First-principles data

Ta2S (Pbcm), interstitial O; r²SCAN; single-atom oxygen binding energy in the host: 3.27 eV; ΔV on adding one O atom: 8.2 Å³; Δμ_tot of the cell upon incorporation of a single O atom: 0.00 Bohr magnetons